Calculated properties

formula  space group  system  functional  remark  result
BCo₃O₇P  Cm, no. 8  -  r²SCAN+U shifted to the HSE06 gap  -  refractive index at 589 nm (along b) 1.76; refractive index at 589 nm (at 17° from a) 1.78; refractive index at 589 nm (at 47° from c) 1.79
BiCoRh  F-43m, no. 216  -  r²SCAN+rVV10  -  density 11.49 g/cm³; energy above competing phases 449 meV/atom; cohesive energy 4.14 eV/atom; states at Fermi level 1.10 per eV per atom
MgN₂Ta  R-3m, no. 166  -  DFT-PBEsol  -  density of states within about 0.2 eV of the Fermi level 0.258 states/eV per atom; mean Fermi velocity 6.780 10⁵ m/s; shear modulus (Hill average) 161.2 GPa; Young's modulus (Hill average) 392.4 GPa; elastic constant C11 496.3 GPa; elastic constant C12 122.4 GPa
InPt₄Sr₂Zn₃  P-4m2, no. 115  neutral antisite In on the Sr sublattice, 30-atom supercell, referenced to the pure elements  r²SCAN+SOC  doubtful: it includes the strain energy of another functional's geometry  formation energy 2.3 eV